We ran r2SCAN+U on F6 Na1 Ni1 Tl1 (P-31c) and found that its centroid of the Na-projected phonon DOS is 185 cm-1, its centroid of the Tl-projected phonon DOS is 112 cm-1, its centroid of the Ni-projected phonon DOS is 233 cm-1 and its centroid of the F-projected phonon DOS is 281 cm-1. When Gd2Hf2O7 (C2/m) is calculated with DFT-r2SCAN, the centroid of the Gd-projected phonon DOS is 142 cm-1, the centroid of the Hf-projected phonon DOS is 174 cm-1 and the centroid of the O-projected phonon DOS is 412 cm-1. When hexagonal barium iodide is calculated with r2SCAN+rVV10, the centroid of the Ba-projected phonon DOS is 71 cm-1 and the centroid of the I-projected phonon DOS is 69 cm-1. When AgMnV2O7 (C2) is calculated with r2SCAN+U, the centroid of the Ag-projected phonon DOS is 82 cm-1, the centroid of the Mn-projected phonon DOS is 250 cm-1, the centroid of the V-projected phonon DOS is 399 cm-1 and the centroid of the O-projected phonon DOS is 415 cm-1. We ran DFT-r2SCAN on YbCo2 (Fd-3m) and found that its centroid of the Yb-projected phonon DOS is 98 cm-1 and its centroid of the Co-projected phonon DOS is 163 cm-1. We ran DFT-r2SCAN on Ca1 Pd2 Si2 (I4/mmm) and found that its centroid of the Ca-projected phonon DOS is 174 cm-1, its centroid of the Pd-projected phonon DOS is 124 cm-1 and its centroid of the Si-projected phonon DOS is 280 cm-1. When ordered Cs0.25K0.25Na0.5Li3SiO4 (I4/m) is calculated with DFT-r2SCAN, the centroid of the Cs-projected phonon DOS is 80 cm-1, the centroid of the K-projected phonon DOS is 160 cm-1, the centroid of the Na-projected phonon DOS is 182 cm-1, the centroid of the Li-projected phonon DOS is 414 cm-1, the centroid of the Si-projected phonon DOS is 586 cm-1 and the centroid of the O-projected phonon DOS is 455 cm-1. We ran DFT-r2SCAN on ordered W0.25Mo0.75 (Fm-3m) and found that its centroid of the W-projected phonon DOS is 147 cm-1 and its centroid of the Mo-projected phonon DOS is 204 cm-1. We ran r2SCAN+U on rutile iron(II) fluoride and found that its centroid of the Fe-projected phonon DOS is 215 cm-1 and its centroid of the F-projected phonon DOS is 279 cm-1. We ran DFT-r2SCAN on Al1 Ni2 V1 (Fm-3m) and found that its centroid of the Ni-projected phonon DOS is 125 cm-1, its centroid of the V-projected phonon DOS is 227 cm-1 and its centroid of the Al-projected phonon DOS is 311 cm-1. When alpha-cesium tetraiodocadmate is calculated with r2SCAN+rVV10, the centroid of the Cs-projected phonon DOS is 47 cm-1, the centroid of the Cd-projected phonon DOS is 101 cm-1 and the centroid of the I-projected phonon DOS is 62 cm-1. When As1 K1 P2 Zn4 (R-3m) is calculated with DFT-r2SCAN, the centroid of the K-projected phonon DOS is 121 cm-1, the centroid of the Zn-projected phonon DOS is 126 cm-1, the centroid of the As-projected phonon DOS is 133 cm-1 and the centroid of the P-projected phonon DOS is 272 cm-1. We ran r2SCAN+rVV10 on Bi3 In1 S6 (R3m) and found that its centroid of the Bi-projected phonon DOS is 78 cm-1, its centroid of the In-projected phonon DOS is 102 cm-1 and its centroid of the S-projected phonon DOS is 203 cm-1. When Ag1 Cu1 Ge1 Se3 (Cc) is calculated with DFT-r2SCAN, the centroid of the Ag-projected phonon DOS is 74 cm-1, the centroid of the Cu-projected phonon DOS is 118 cm-1, the centroid of the Ge-projected phonon DOS is 181 cm-1 and the centroid of the Se-projected phonon DOS is 148 cm-1. We ran DFT-r2SCAN on chalcopyrite TlCuS2 (I-42d) and found that its centroid of the Tl-projected phonon DOS is 75 cm-1, its centroid of the Cu-projected phonon DOS is 115 cm-1 and its centroid of the S-projected phonon DOS is 241 cm-1. We ran DFT-r2SCAN on Ca2 Mg1 P2 (Cmc21) and found that its centroid of the Ca-projected phonon DOS is 170 cm-1, its centroid of the Mg-projected phonon DOS is 260 cm-1 and its centroid of the P-projected phonon DOS is 232 cm-1. We ran DFT-r2SCAN on SrZn(SeO4)2 (R-3) and found that its centroid of the Sr-projected phonon DOS is 86 cm-1, its centroid of the Zn-projected phonon DOS is 163 cm-1, its centroid of the Se-projected phonon DOS is 338 cm-1 and its centroid of the O-projected phonon DOS is 446 cm-1. We ran DFT-r2SCAN on Br1 Eu1 H1 O1 (C2/m) and found that its centroid of the Eu-projected phonon DOS is 90 cm-1, its centroid of the O-projected phonon DOS is 358 cm-1, its centroid of the H-projected phonon DOS is 1564 cm-1 and its centroid of the Br-projected phonon DOS is 89 cm-1. We ran DFT-r2SCAN on Ba3 F12 Y2 (P4/mbm) and found that its centroid of the Ba-projected phonon DOS is 96 cm-1, its centroid of the Y-projected phonon DOS is 205 cm-1 and its centroid of the F-projected phonon DOS is 255 cm-1. When Si2BAs (I-42d) is calculated with DFT-r2SCAN, the mean vibrational frequency is 384 cm-1, the Debye characteristic temperature from the first moment of the phonon spectrum is 737 K, the largest gap in the phonon spectrum is 152 cm-1, the zero-point energy is 71.4 meV per atom and the specific isochoric heat capacity c_v at T = 298 K is 0.521 J g⁻¹ K⁻¹. When strontium nitride bromide (R-3m) is calculated with DFT-r2SCAN, the centroid of the Sr-projected phonon DOS is 128 cm-1, the centroid of the N-projected phonon DOS is 313 cm-1 and the centroid of the Br-projected phonon DOS is 97 cm-1. When murdochite-type Mg6MnO8 is calculated with r2SCAN+U, the centroid of the Mg-projected phonon DOS is 344 cm-1, the centroid of the Mn-projected phonon DOS is 366 cm-1 and the centroid of the O-projected phonon DOS is 468 cm-1. When ScSnTaO6 (P42nm) is calculated with DFT-r2SCAN, the centroid of the Sc-projected phonon DOS is 277 cm-1, the centroid of the Sn-projected phonon DOS is 210 cm-1, the centroid of the Ta-projected phonon DOS is 171 cm-1 and the centroid of the O-projected phonon DOS is 453 cm-1. We ran DFT-r2SCAN on Gd1 O2 (C2/m) and found that its centroid of the Gd-projected phonon DOS is 142 cm-1 and its centroid of the O-projected phonon DOS is 401 cm-1. When Ca5 Mg1 Se6 (C2/m) is calculated with r2SCAN+rVV10, the centroid of the Ca-projected phonon DOS is 182 cm-1, the centroid of the Mg-projected phonon DOS is 167 cm-1 and the centroid of the Se-projected phonon DOS is 131 cm-1. When BiTe (P-3m1) is calculated with r2SCAN+rVV10, the centroid of the Bi-projected phonon DOS is 70 cm-1 and the centroid of the Te-projected phonon DOS is 90 cm-1. When Ca2ScSbO6 (P21/c) is calculated with DFT-r2SCAN, the centroid of the Ca-projected phonon DOS is 211 cm-1, the centroid of the Sc-projected phonon DOS is 296 cm-1, the centroid of the Sb-projected phonon DOS is 249 cm-1 and the centroid of the O-projected phonon DOS is 424 cm-1. When N2 S1 Th2 (P-3m1) is calculated with DFT-r2SCAN, the centroid of the Th-projected phonon DOS is 125 cm-1, the centroid of the N-projected phonon DOS is 440 cm-1 and the centroid of the S-projected phonon DOS is 212 cm-1. We ran r2SCAN+U on RbMnF4·H2O (C2/c) and found that its centroid of the Rb-projected phonon DOS is 78 cm-1, its centroid of the Mn-projected phonon DOS is 295 cm-1, its centroid of the O-projected phonon DOS is 398 cm-1, its centroid of the H-projected phonon DOS is 1701 cm-1 and its centroid of the F-projected phonon DOS is 273 cm-1. We ran DFT-r2SCAN on Pb3 Si1 Zr5 (P63/mcm) and found that its centroid of the Zr-projected phonon DOS is 151 cm-1, its centroid of the Pb-projected phonon DOS is 98 cm-1 and its centroid of the Si-projected phonon DOS is 306 cm-1. We ran r2SCAN+rVV10 on CsIn7S9 (Pmmn) and found that its centroid of the Cs-projected phonon DOS is 51 cm-1, its centroid of the In-projected phonon DOS is 119 cm-1 and its centroid of the S-projected phonon DOS is 235 cm-1. We ran DFT-r2SCAN on N5 Nb4 (I4/m) and found that its centroid of the Nb-projected phonon DOS is 193 cm-1 and its centroid of the N-projected phonon DOS is 518 cm-1.